* InZnTi₂ in P4/mmm, No. 123: DFT-r2SCAN M_tot 0.00 μB per formula unit
* AlMnCaF₇ in P2/m, No. 10: r2SCAN+U M_tot 0.00 μB per formula unit
* FeCuF₆ in P2₁/c, No. 14: r2SCAN+U M_tot 3.00 μB per formula unit
* AlCoMn₂Sc₂ in C2/m, No. 12: rMS-RPBEl (remark: another spin order may be lower) M_tot 2.37 μB per formula unit
* AlTaCo₂ in Fm3̄m, No. 225: DFT-r2SCAN M_tot 2.0 μB per formula unit
* CdSe₂ in Pnnm, No. 58: r2SCAN+rVV10 M_tot 0.00 μB per formula unit
* CuPtCo in P4/nmm, No. 129: DFT (LDA) M_tot 1.89 μB per formula unit
* SbCr2AlO6 in R3: WC (remark: another spin order may be lower) M_tot 6.0 μB per formula unit
* Hg₇MgTe₈ in F4̄3m, No. 216: r2SCAN+rVV10 M_tot 0.00 μB per formula unit
* Mn3Co3Ga2 in Pmmm: DFT-r2SCAN (remark: the magnetic order is undecided) M_tot 15.4 μB per formula unit
* GdYC4 in Cmmm: DFT-PBEsol (remark: other calculations of this phase find no net moment) M_tot 6.88 μB per formula unit
* Mo₃RbO₉ in C2, No. 5: DFT-HSE06 M_tot 0.00 μB per formula unit
* In₃Co₂Mn in P4/mmm, No. 123: HSEsol (remark: another spin order may be lower) M_tot 7.08 μB per formula unit
* MoMgSrBaO₆ in F4̄3m, No. 216: DFT-r2SCAN M_tot 0.00 μB per formula unit
* Co₄Cu₃CaO₁₂ in Im3̄, No. 204: r2SCAN+U M_tot 0.42 μB per formula unit
* LaTlS₂ in R3̄m, No. 166: r2SCANh M_tot 0.00 μB per formula unit
* GaAgCl₅ in C2/c, No. 15: r2SCAN+rVV10 M_tot 0.00 μB per formula unit
* ScFeBi₂O₆ in R3, No. 146: DFT-PBE (remark: another spin order may be lower) M_tot 5.0 μB per formula unit
* Ni₂VMg₂Li in I4₁/amd, No. 141: DFT-r2SCAN M_tot 0.62 μB per formula unit
* CdSrNa₂Sb₂ in Pmc2₁, No. 26: DFT-r2SCAN M_tot 0.00 μB per formula unit
* NiCo₂Fe in R3m, No. 160: revPBE (remark: another spin order may be lower) M_tot 6.44 μB per formula unit
* brezinaite (Cr3S4) in C2/m: r2SCAN+rVV10 M_tot 4.00 μB per formula unit
* B1 yttrium nitride: r2SCAN+rVV10 M_tot 0.00 μB per formula unit
* Zn₃Ni₁₂V in P4/mmm, No. 123: DFT-r2SCAN M_tot 3.77 μB per formula unit
* IrRuCa₂O₆ in C2/m, No. 12: DFT-r2SCAN (remark: doubtful: the run may have ended in a false, metastable or unconverged electronic or spin state; other calculations of this phase find no net moment) M_tot 1.95 μB per formula unit
* Ba₃NaSbO₆ in R3̄c, No. 167: DFT-r2SCAN M_tot 0.00 μB per formula unit
* HgBaTe₂ in I4̄2d, No. 122: r2SCAN+rVV10 M_tot 0.00 μB per formula unit
* RhNi3 in Pm-3m: rVV10 M_tot 2.80 μB per formula unit
* Mg₂Ag₂F₇ in Fd3̄m, No. 227: DFT-r2SCAN M_tot 1.00 μB per formula unit
* HfCoF₆ in R3̄, No. 148: WC (remark: other calculations of this phase find no net moment) M_tot 3.00 μB per formula unit
* NiFe₃ in Cmmm, No. 65: PBEsol+SOC M_tot 8.03 μB per formula unit
* CaCoTe₂O₆ in P2₁/c, No. 14: r2SCAN+U M_tot 0.00 μB per formula unit